Q: What does hybrid DFT (HSE06) give for Ga2LuY3B2 (space group No. 8) (remark: doubtful: the cell and its end members may not have kept one structure)?
A: The mixing energy relative to Y3LuB4 and Y3LuGa4 in the Cm structure is 197.3 meV atom⁻¹.